monoclinic TlCeCr2O8 [C2/m]
functional: r²SCAN+U
convex hull distance ΔE_hull: 67 meV/atom
D_calc: 4.37 g cm⁻³

LaNi2Ga3 [P6/mmm]
functional: r2SCAN meta-GGA
4s orbital population per Ga atom (occupied states): 1.1
Ga 4s-band center vs. EF (occupied states): -6.86 eV
4p orbital population per Ga atom (occupied states): 2.3
Ga 4p-band center vs. EF (occupied states): -3.52 eV

amorphous Co50Ta50
functional: r2SCAN meta-GGA
remark: a learned potential made the glass
vibrational specific heat (harmonic, T = 500 K): 0.204 J g⁻¹ K⁻¹
vibrational specific heat (harmonic, T = 600 K): 0.205 J g⁻¹ K⁻¹

junction between Si1−xGex (x = 0.3125) and Si1−xGex (x = 0.59375), strained to Si (001)
functional: HSE06 + SOC
conduction band offset ΔEc (positive if lower in Si0.6875Ge0.3125): 0.110 eV
valence band offset ΔEv (positive if lower in Si0.40625Ge0.59375): -0.293 eV
computed band gap Eg of Si0.6875Ge0.3125: 0.896 eV
computed band gap Eg of Si0.40625Ge0.59375: 0.713 eV

melt-quenched amorphous silicon calcium oxide (Si0.71Ca0.29O1.71)
functional: r²SCAN+rVV10
remark: a learned potential made the glass
average Born effective charge of Ca: 2.34 e
average Born effective charge of O: -1.69 e
average Born effective charge of Si: 3.13 e

tetragonal MnZn2Ga [P4/mmm]
functional: r²SCAN + SOC
MAE/V: 0.071 MJ/m³
MAE: 0.025 meV per magnetic atom
anisotropy field: 0.27 T
dimensionless magnetic hardness (κ): 0.46
BH_max limit: 82 kJ/m³
magnetic polarization J (spin only): 0.65 T

monoclinic ordered In0.8Ga0.2P0.2Sb0.8 [Cm], neutral missing antimony atom (V_Sb) (site 4 of 4), 30-atom cell, from the pure elements
functional: r²SCAN+SOC
remark: doubtful: it includes the strain energy of another functional's geometry
E_f: 2.83 eV

YRu [Pm-3m], -2.25% uniaxial strain along [111]
functional: MN12-SX
computed E_gap: 0.00 eV